DFT results

RbLa<sub>2</sub>Ti<sub>2</sub>NbO<sub>10</sub> (space group P4mm) was studied in DFT-r2SCAN, where its E<sub>hull</sub> equals 18 meV atom⁻¹, its E<sub>coh</sub> equals 6.64 eV per atom and its density equals 5.21 g/cc. As<sub>3</sub>SeI<sub>7</sub> (space group Cm) was studied in r2SCAN+rVV10, where its E<sub>hull</sub> equals 20 meV atom⁻¹, its E<sub>coh</sub> equals 2.18 eV per atom, its density equals 5.16 g/cc and its spin-orbit-corrected formation energy per atom equals -0.168 eV per atom. Na<sub>2</sub>BaNp<sub>2</sub>O<sub>7</sub> (space group I4/mmm) was studied in DFT-r2SCAN, where its E<sub>hull</sub> equals 47 meV atom⁻¹, its E<sub>coh</sub> equals 5.71 eV per atom, its density equals 6.83 g/cc and its spin-orbit-corrected formation energy per atom equals -3.000 eV per atom. KNaBa2(BO3)2 (space group C2/m) was studied in DFT-r2SCAN, where its E<sub>hull</sub> equals 0.0 meV atom⁻¹, its E<sub>coh</sub> equals 5.67 eV per atom and its density equals 4.33 g/cc.